Formula  Space group  Functional  Unit cell volume (hexagonal axes) [Å³]  Number of formula units Z  Volume per atom [Å³]
AlTlPAs  R3m  PET-OMAD-S (machine-learned potential)  299.0  3  24.92